Calculated properties

crystal & symmetry & functional & cell volume [Å³] & number of formula units Z \\
\hline
ScAl3N4 & P3m1 & PET-OMat-S+D3(BJ) (machine-learned potential) & 90.65 & 1 \\